Q: What does DFT (r2SCAN) give for Mg2CaAs2 (No. 164) (600 K)?
A: The lattice thermal conductivity is 3.2 W/(m K), the isotopically pure lattice thermal conductivity is 3.3 W/(m K), the lattice thermal conductivity in 100 nm grains is 2.6 W/(m K), the lattice thermal diffusivity is 1.9 mm²/s, the isochoric heat capacity is 1.74 MJ/(m³ K) and the heat capacity weighted anharmonic linewidth percent of frequency is 2.5.